Calculated properties

Formula & Symmetry & Case & expt. & Method & Remark & Result \\
\hline
trigonal In2ScAlAs4 & #156 & - & - & GGA-PBE & - & orientationally averaged effective hole mass (harmonic average) 0.209 m0 \\
tetragonal Sc2AlN3 & #139 & ε_[001] = +1.5%, uniaxial & - & TASK & - & orientationally averaged effective hole mass (harmonic average) 0.311 m0 \\
cubic Rb2KScH6 & #225 & - & - & GGA-PBE & - & orientationally averaged effective hole mass (harmonic average) 1.645 m0; isotropic shear modulus μ (Hill approximation) 12.48 GPa; Young's modulus E in the Hill approximation 30.64 GPa; elastic stiffness coefficient c11 40.04 GPa; elastic stiffness coefficient c12 8.10 GPa \\
trigonal HgZn2S3 & #156 & - & - & AM05 & - & orientationally averaged effective hole mass (harmonic average) 0.325 m0; isotropic shear modulus μ (Hill approximation) 25.86 GPa; Young's modulus E in the Hill approximation 68.54 GPa; elastic stiffness coefficient c11 101.9 GPa; elastic stiffness coefficient c12 44.87 GPa \\
tetragonal TiSi3C4 & #115 & +2% equibiaxial strain in (001), other strain components zero & - & r²SCAN & - & orientationally averaged effective hole mass (harmonic average) 0.652 m0; total energy per atom referenced to zero strain 12.07 meV per atom; average in-plane stress (tensile positive) 8.947 GPa \\
BPSe4 & I-4 & - & - & r²SCAN & - & orientationally averaged effective hole mass (harmonic average) 0.407 m0 \\
trigonal ordered Mg0.5Zn0.5S0.5Se0.5 & #156 & under 6 GPa pressure & - & GGA-PBEsol & - & orientationally averaged effective hole mass (harmonic average) 0.521 m0 \\
rocksalt CaTe & - & under 1 GPa pressure & - & LDA & - & orientationally averaged effective hole mass (harmonic average) 0.280 m0 \\
tetragonal PbTiO3 & - & - & Young's modulus 81 GPa (298 K), C11 237 GPa (tetragonal), C12 90 GPa (tetragonal) & GGA-PBEsol & - & orientationally averaged effective hole mass (harmonic average) 0.478 m0; isotropic shear modulus μ (Hill approximation) 41.92 GPa; Young's modulus E in the Hill approximation 105.5 GPa; elastic stiffness coefficient c11 240.8 GPa; elastic stiffness coefficient c12 103.3 GPa \\
antifluorite Rb2Se & #225 & -2.25% equibiaxial strain in (001), other strain components zero & - & LDA & doubtful & orientationally averaged effective hole mass (harmonic average) 2.085 m0 \\
Ge5Si9 & R3m & - & - & LDA & - & orientationally averaged effective hole mass (harmonic average) 0.157 m0 \\
2H-SnS2 & - & biaxially strained by +1.5% in the (0001) plane & - & LDA & - & orientationally averaged effective hole mass (harmonic average) 0.382 m0; total energy per atom referenced to zero strain 4.449 meV per atom; average in-plane stress (tensile positive) 2.140 GPa \\
rocksalt BaTe & #225 & biaxially strained by -1% in the (001) plane & - & GGA-PBEsol & - & orientationally averaged effective hole mass (harmonic average) 0.347 m0; isotropic shear modulus μ (Hill approximation) 18.61 GPa; Young's modulus E in the Hill approximation 47.39 GPa; total energy per atom referenced to zero strain 2.745 meV per atom; average in-plane stress (tensile positive) -0.925 GPa \\
HfSiC2 & P3m1 & - & - & r²SCAN & - & orientationally averaged effective hole mass (harmonic average) 0.855 m0 \\
rhombohedral YScIn2N4 & #160 & - & - & vdW-DF-cx & - & orientationally averaged effective hole mass (harmonic average) 0.423 m0 \\
LaLuAl2O6 & I-42m & -2% uniaxial strain along [110] & - & GGA-PBEsol & - & orientationally averaged effective hole mass (harmonic average) 0.996 m0 \\